{"formula": "LaGa₃(BO₃)₄", "sg": "R32", "xc": "r²SCAN", "average Bader charge of La [e]": 2.25, "average Bader charge of Ga [e]": 2.09, "average Bader charge of B [e]": 2.42, "average Bader charge of O [e]": -1.52}
{"formula": "TlH₂Br₃", "sg": "C2/c", "xc": "r²SCAN+rVV10", "average Bader charge of Tl [e]": 0.74, "average Bader charge of H [e]": 0.26, "average Bader charge of Br [e]": -0.42}
{"formula": "Cu₃Al", "sg": "P6₃/mmc", "xc": "r²SCAN", "average Bader charge of Cu [e]": -0.54, "average Bader charge of Al [e]": 1.62}
{"formula": "Ca₂Ir₂Al", "sg": "C2/c", "xc": "r²SCAN", "average Bader charge of Ca [e]": 1.35, "average Bader charge of Ir [e]": -2.20, "average Bader charge of Al [e]": 1.69}
{"formula": "Pd4Cu2Au3", "sg": "C2/m", "xc": "r²SCAN", "average Bader charge of Pd [e]": -0.05, "average Bader charge of Cu [e]": 0.35, "average Bader charge of Au [e]": -0.17}
{"formula": "Co2GeS4", "sg": "Fd-3m", "xc": "r²SCAN", "average Bader charge of Co [e]": 0.79, "average Bader charge of Ge [e]": 1.12, "average Bader charge of S [e]": -0.68}
{"formula": "BaAcBiO4", "sg": "Imma", "xc": "r²SCAN", "average Bader charge of Ba [e]": 1.54, "average Bader charge of Bi [e]": 1.82, "average Bader charge of Ac [e]": 2.21, "average Bader charge of O [e]": -1.39}
{"formula": "La₅GeSe₄", "sg": "I4/m", "xc": "r²SCAN+rVV10", "average Bader charge of La [e]": 1.57, "average Bader charge of Ge [e]": -1.93, "average Bader charge of Se [e]": -1.47}
{"formula": "Ti₆MoAl", "sg": "R-3m", "xc": "r²SCAN", "average Bader charge of Ti [e]": 0.63, "average Bader charge of Mo [e]": -2.35, "average Bader charge of Al [e]": -1.41}
{"formula": "HfMo₃Mn₈", "sg": "P3m1", "xc": "r²SCAN", "average Bader charge of Hf [e]": 1.38, "average Bader charge of Mo [e]": -0.02, "average Bader charge of Mn [e]": -0.16}
{"formula": "Sr₂Ir₂Ge₂B", "sg": "C2/m", "xc": "r²SCAN", "average Bader charge of Sr [e]": 1.41, "average Bader charge of Ir [e]": -1.26, "average Bader charge of Ge [e]": -0.24, "average Bader charge of B [e]": 0.18}
{"formula": "LaCuMgSe₃", "sg": "P2₁/m", "xc": "r²SCAN", "average Bader charge of La [e]": 1.83, "average Bader charge of Cu [e]": 0.29, "average Bader charge of Mg [e]": 1.69, "average Bader charge of Se [e]": -1.27}
{"formula": "Hf₂Pd₂Au", "sg": "Cmcm", "xc": "r²SCAN", "average Bader charge of Hf [e]": 1.78, "average Bader charge of Pd [e]": -1.00, "average Bader charge of Au [e]": -1.55}
{"formula": "Mg₃MnIr₂", "sg": "Fd-3m", "xc": "r²SCAN", "average Bader charge of Mg [e]": 1.51, "average Bader charge of Mn [e]": 0.63, "average Bader charge of Ir [e]": -2.57}
{"formula": "La₄PdIn", "sg": "F-43m", "xc": "r²SCAN", "average Bader charge of La [e]": 0.79, "average Bader charge of Pd [e]": -1.89, "average Bader charge of In [e]": -1.25}
{"formula": "RhPd₂Pt₆", "sg": "C2/m", "xc": "r²SCAN", "average Bader charge of Rh [e]": 0.27, "average Bader charge of Pd [e]": 0.12, "average Bader charge of Pt [e]": -0.08}